Formula; Space group; System; Method; Heat of mixing [meV per atom]; Regular-solution interaction parameter [eV per shared site]; ρ [g/cm³]; Relative volume deviation from Vegard's law [%]
SrMg2SbAs; No. 164; randomly substituted solid solution; r²SCAN+rVV10; 18.6; 0.186; 4.04; 0.2